Computed values

Within DFT (PBEsol), yttrium iron boride (Y$_{3}$FeB$_{7}$) (Cmcm) is found to have a conventional cell volume of 486.7 Å³ and a number of formula units Z of 4.